Computed values

[r2SCAN+U] orthorhombic VOF [Pnma], temperature: 300 (remark: without scattering by spins): lattice thermal conductivity along the most conductive direction at 300 K (BTE, r2SCAN+U) = 36.28 W/m·K, κ_l,avg (300 K, isotopically pure, BTE, r²SCAN+U) = 21.79 W/m·K, a-axis lattice thermal conductivity κ_lat at 300 K (r2SCAN+U, phonon BTE) = 14.63 W/m·K, b-axis κ_L at 300 K from the phonon BTE with r2SCAN+U = 36.28 W/m·K, κ_ph ∥ c (300 K, BTE, r2SCAN with Hubbard U) = 14.40 W/m·K